orthorhombic In4Se3 [Pnnm]; r2SCAN+SOC (remark: The undoped crystal's own electrons and holes change the coefficient by 10 μV/K or more up to 10¹⁸ per cm³ at 600 K and up to 10¹⁹ at 900 K, and the second set's often at heavier doping and lower temperature too. Those values, of which some even have their sign reversed, hang on the gap, and on giving electrons and holes the same relaxation time. r2SCAN usually makes a gap too narrow. HSE06 gives these bands a gap of 0.59 eV); σa/τ (undoped, 300 K) 0.00032 ×10¹⁸ per Ω m s; σa/τ (undoped, 600 K) 0.045 ×10¹⁸ per Ω m s; σa/τ (undoped, 900 K) 0.32 ×10¹⁸ per Ω m s; relaxation-time-normalized electrical conductivity of the undoped crystal parallel to the b axis at room temperature 0.00061 ×10¹⁸ per Ω m s; relaxation-time-normalized electrical conductivity of the undoped crystal parallel to the b axis at 600 K 0.078 ×10¹⁸ per Ω m s; relaxation-time-normalized electrical conductivity of the undoped crystal parallel to the b axis at 900 K 0.50 ×10¹⁸ per Ω m s
cubic MoMnRhSi [F-43m]; r²SCAN; site-projected magnetic moment of Mo -0.90 μ_B; site-projected magnetic moment of Mn 3.11 μ_B; site-projected magnetic moment of Rh 0.10 μ_B
D022 Mn3Ga, under an applied pressure of 4 GPa; PBEsol+DMFT; max. long-lived d moment (PM state) 2.454 μ_B; largest equal-time local magnetic moment of any d shell 2.956 μ_B
monoclinic La3AuC [C2/m]; r²SCAN; Drude plasma energy ħΩ_p 1.26 eV; root-mean-square Fermi velocity 1.87 ×10⁵ m/s; ρ0 × λ 64.1 ×10⁻¹⁶ Ω m²; minimum plasma frequency 0.96 eV; maximum plasma frequency 1.44 eV; ρ × λ (best axis) 48.0 ×10⁻¹⁶ Ω m²
tetragonal La2NiZn3Ge4 [P-4m2]; r²SCAN; unscreened free-electron (Drude) plasma energy 4.33 eV; smallest principal value of unscreened ħω_p 2.38 eV; ħω of the lowest plasmon 14.46 eV; negative of the ratio of the real to the imaginary part of the permittivity at 633 nm 0.20; total solar absorptance of an opaque surface 40 %; visible light transmittance of a 10 nm film 23 %
Bi3In5S12 [C2/m], In vacancy, site 2c at 0 0 0.5, in the growth that favours it most; r2SCAN with HSE06 band edges (remark: further charges may be stable); E_f(q = +1, EF = E_VBM) 0.94 eV; E_f(q = -1, EF = E_VBM) 3.01 eV; E_f(q = -3, EF = E_VBM) 4.06 eV
trigonal BaSi2, under uniaxial strain of -3% in the [1-100] direction, other dimensions fixed; HSE; theoretical band-gap energy 0.00 eV [observed: unstrained BaSi2 (orthorhombic BaSi2 type, Pnma): band gap 1.3 eV (300 K, indirect)]
monoclinic EuCl3 [P2_1/m], calculated at 300 K; r2SCAN+rVV10; phonon frequency below which 50% of the heat is carried 40 cm^-1; phonon frequency below which 90% of the heat is carried 154 cm^-1
Sr2Ge3 [Cmcm]; r²SCAN; mean atomic volume 27.2 A^3/atom
SrPtGeO5 [C2/c]; r2SCAN shifted to the HSE06 gap; long-wavelength refractive index 2.22; ion-clamped dielectric constant 4.91; index of refraction n for 589 nm light 2.45; double refraction at long wavelengths 0.056; birefringence (λ = 589 nm) 0.127; direct absorption onset at α = 1 μm⁻¹ 2.14 eV
NaCuTeSe3 [P21/m]; r2SCAN+rVV10; electric field gradient Vzz at Na -0.41 ×10²¹ V/m²; asymmetry parameter η of the Na EFG tensor 0.29; unsigned quadrupole coupling constant (QCC) of Na 1.04 MHz; frequency of the uppermost Na NQR line 0.526 MHz; electric field gradient Vzz at Cu -2.25 ×10²¹ V/m²; asymmetry parameter η of the Cu EFG tensor 0.67
Hf2AlC MAX phase [P6_3/mmc]; r²SCAN; mean atomic volume 16.5 A^3/atom
In [I4/mmm], +2% uniaxial strain along [001]; HSE; theoretical band-gap energy 0.00 eV [observed: unstrained In (I4/mmm): band gap 0 eV (a metal, no gap)]
interface of InSb0.0625As0.9375 with Ga0.3125Al0.6875Sb, strained to GaSb (001); HSE06+SOC; conduction-band edge of the second layer above that of the first layer 1.393 eV; valence-band edge of the first layer above that of the second layer -0.266 eV; theoretical band gap Eg of the first layer 0.208 eV; theoretical band gap Eg of the second layer 1.335 eV
trigonal Mg4Sb2O9 [P-3c1], point defect Mg_i, optimal growth conditions for forming the defect; r2SCAN with HSE06 band edges (remark: further charges may be stable); E_f(q = +2, EF = E_VBM) -3.87 eV
BaPd2H4 [I41/a]; r²SCAN; ε″ (interband, 3 eV) 5.5; ε″ (interband, 5 eV) 4.0
triclinic C13H9NO4 [P-1]; r2SCAN+rVV10; E_above_hull 372 meV atom⁻¹; atomization energy per atom 5.22 eV per atom; mass density 1.63 g/cm³
L21 TaRu2Al; MACE-MPA-0 (machine-learned potential); E_form -0.73 eV per atom
C15 TaV2; PET-MAD-S 1.6 (machine-learned potential) (remark: without LO-TO splitting); maximum zone-center phonon frequency (no LO-TO splitting) 322 cm^-1
monoclinic KTa2Te4 [C2/m]; r²SCAN; incompressibility 34 GPa
ErBi2O4Cl [P4/mmm], electrons; r2SCAN+SOC; absolute Seebeck coefficient S(T = 600 K) at doping level N = 1e+18 cm⁻³ -437 μV K⁻¹; absolute Seebeck coefficient S(T = 600 K) at doping level N = 1e+19 cm⁻³ -245 μV K⁻¹; absolute Seebeck coefficient S(T = 600 K) at doping level N = 1e+20 cm⁻³ -89 μV K⁻¹
IrI2Cl [C2/m]; r2SCAN+rVV10; hole DOS effective mass 3.8 m_0; effective density of states for holes at room temperature 1.8e+20 cm⁻³; valence-band separation Ev1 − Ev2 0.36 eV
monoclinic NaYI4 [P2/m]; r2SCAN+rVV10; E_above_hull 15 meV atom⁻¹; atomization energy per atom 3.44 eV per atom; mass density 4.39 g/cm³; formation energy per atom including spin-orbit coupling -1.540 eV per atom
tetragonal K2TaSCl5 [I4mm]; GGA-PBEsol (remark: doubtful); directionally averaged hole effective mass (harmonic mean) 1.482 m_0
tetragonal LaScTaIr2 [I-4m2]; r²SCAN; elastic stiffness constant C11 201 GPa; elastic stiffness constant C12 111 GPa; elastic stiffness constant C13 114 GPa; elastic stiffness constant C33 187 GPa; elastic stiffness constant C44 26.2 GPa; elastic stiffness constant C66 50.0 GPa
CdI2-type MgI2 [P-3m1]; MPB, on r2SCAN with the gap of HSE06; smallest centre-to-centre separation of a waveguide pair at λ = 1310 nm 1898 nm
β-Si3N4, point defect Zn_Si; HSE (remark: further charges may be stable); ZPL position for electron capture by a center of charge -1 4.22 eV; Franck–Condon shift for electron capture at charge -1 0.84 eV; mean energy of the phonons coupled to electron capture by a center of charge -1 93 meV; S (Huang–Rhys, lower bound) for e⁻ capture at q = -1 9.1; classical barrier for nonradiative electron capture in the -1 charge state 3.41 eV; PL band maximum ħω_max for radiative capture of a CBM electron in charge state -1 3.38 eV
rhombohedral Au2CuSn [R3m], (10-10)-plane biaxial strain: -0.5%; vdW-DF-cx; near-Fermi-level density of states (DOS, window half-width ≈ 0.2 eV) 0.354 states/eV per atom; mean Fermi speed 9.482 10⁵ m/s; energy relative to the unstrained structure 0.332 meV atom⁻¹; direction-averaged in-plane stress σip (positive for tension) -0.395 GPa
orthorhombic PrTiN2 [Pmmn]; r²SCAN; incompressibility 177 GPa
Bi4Ge3O12 (100)/SnO (001) heterojunction; r2SCAN+rVV10 with HSE06 band edges; valence-band edge of the film above that of the substrate -3.06 eV
Sr2Ca17 [R-3m]; r²SCAN; closest Ca–Ca contact distance 3.68 angstrom; nearest-neighbour Sr–Ca distance 4.40 angstrom
wurtzite AlN, Ga_Al–O_N center; r²SCAN; E(d = 3.08 Å) − E(nearest pair) for q = +1 (lowest found) 0.01 eV; E(d = 3.64 Å) − E(nearest pair) for q = +1 (lowest found) 0.00 eV; E(d = 4.37 Å) − E(nearest pair) for q = +1 (lowest found) -0.02 eV